DFT results

| formula | space group | theory | result |
|---|---|---|---|
| V4Cr3Ga | P4/mmm | DFT (r2SCAN) | distance to the convex hull 93 meV atom⁻¹; E_coh 4.05 eV per atom; density of states at the Fermi level 0.81 per eV per atom; γ_bare 15.36 mJ/(mol K²); D_calc 6.88 g/cm^3 |
| Na3Ce2ThTe6 | C2/m | r²SCAN+rVV10 | distance to the convex hull 15 meV atom⁻¹; E_coh 4.27 eV per atom; density of states at the Fermi level 0.72 per eV per atom; γ_bare 20.3 mJ/(mol K²); D_calc 5.63 g/cm^3; formation energy per atom including spin-orbit coupling -1.479 eV per atom |
| TiMnPd6 | P4/mmm | DFT (r2SCAN) | distance to the convex hull 0.0 meV atom⁻¹; E_coh 4.59 eV per atom; density of states at the Fermi level 0.69 per eV per atom; γ_bare 13.04 mJ/(mol K²); D_calc 10.38 g/cm^3 |
| TbFe6Ga6 | Immm | DFT (r2SCAN) | distance to the convex hull 0.0 meV atom⁻¹; density of states at the Fermi level 0.41 per eV per atom; γ_bare 12.5 mJ/(mol K²); D_calc 8.19 g/cm^3; net magnetisation without the 4f contribution 13.11 μB per formula unit |
| TiNi5Pt6 | C2/m | DFT (r2SCAN) | distance to the convex hull 28 meV atom⁻¹; E_coh 5.52 eV per atom; density of states at the Fermi level 0.93 per eV per atom; γ_bare 26.3 mJ/(mol K²); D_calc 15.57 g/cm^3; formation energy per atom including spin-orbit coupling -0.341 eV per atom |
| La8RuIn3 | P63mc | DFT (r2SCAN) | distance to the convex hull 0.0 meV atom⁻¹; E_coh 4.23 eV per atom; density of states at the Fermi level 0.55 per eV per atom; γ_bare 15.6 mJ/(mol K²); D_calc 6.74 g/cm^3 |
| Mg5Pd2AuIn2 | P4/mbm | DFT (r2SCAN) | distance to the convex hull 81 meV atom⁻¹; E_coh 2.92 eV per atom; density of states at the Fermi level 0.33 per eV per atom; γ_bare 7.9 mJ/(mol K²); D_calc 6.42 g/cm^3; formation energy per atom including spin-orbit coupling -0.424 eV per atom |
| Hf4Ti3Nb | Pmm2 | DFT (r2SCAN) | distance to the convex hull 55 meV atom⁻¹; E_coh 5.70 eV per atom; density of states at the Fermi level 0.89 per eV per atom; γ_bare 16.80 mJ/(mol K²); D_calc 9.90 g/cm^3; formation energy per atom including spin-orbit coupling 0.040 eV per atom |
| Zr2AgAl3 | R-3m | DFT (r2SCAN) | distance to the convex hull 7 meV atom⁻¹; E_coh 4.67 eV per atom; density of states at the Fermi level 0.50 per eV per atom; γ_bare 7.08 mJ/(mol K²); D_calc 5.74 g/cm^3 |
| Ba5Ag2Zn5 | C2/m | DFT (r2SCAN) | distance to the convex hull 68 meV atom⁻¹; E_coh 2.11 eV per atom; density of states at the Fermi level 0.68 per eV per atom; γ_bare 19.3 mJ/(mol K²); D_calc 5.19 g/cm^3 |
| Ca2PdPt2 | C2/c | DFT (r2SCAN) | distance to the convex hull 45 meV atom⁻¹; E_coh 4.80 eV per atom; density of states at the Fermi level 0.34 per eV per atom; γ_bare 4.00 mJ/(mol K²); D_calc 9.22 g/cm^3; formation energy per atom including spin-orbit coupling -0.838 eV per atom |
| MgPt3B | C2 | DFT (r2SCAN) | distance to the convex hull 29 meV atom⁻¹; E_coh 5.59 eV per atom; density of states at the Fermi level 0.27 per eV per atom; γ_bare 3.15 mJ/(mol K²); D_calc 14.67 g/cm^3; formation energy per atom including spin-orbit coupling -0.566 eV per atom |
| Mg3In | R-3m | DFT (r2SCAN) | distance to the convex hull 0.0 meV atom⁻¹; E_coh 2.00 eV per atom; density of states at the Fermi level 0.40 per eV per atom; γ_bare 3.76 mJ/(mol K²); D_calc 3.51 g/cm^3 |
| CaRhIn4 | Pmma | DFT (r2SCAN) | distance to the convex hull 0.0 meV atom⁻¹; E_coh 3.38 eV per atom; density of states at the Fermi level 0.21 per eV per atom; γ_bare 2.94 mJ/(mol K²); D_calc 7.24 g/cm^3 |
| NiAgSn2 | P-3m1 | DFT (r2SCAN) | distance to the convex hull 41 meV atom⁻¹; E_coh 3.57 eV per atom; density of states at the Fermi level 0.38 per eV per atom; γ_bare 3.60 mJ/(mol K²); D_calc 8.46 g/cm^3; formation energy per atom including spin-orbit coupling -0.062 eV per atom |
| Zr3Ni8Cu | R3m | DFT (r2SCAN) | distance to the convex hull 26 meV atom⁻¹; E_coh 5.24 eV per atom; density of states at the Fermi level 0.73 per eV per atom; γ_bare 20.6 mJ/(mol K²); D_calc 8.54 g/cm^3 |